Simulation summary

compound	symmetry	method	stiffness matrix element C46 [GPa]
LaRuGeSi	P21/m	r2SCAN	-4.5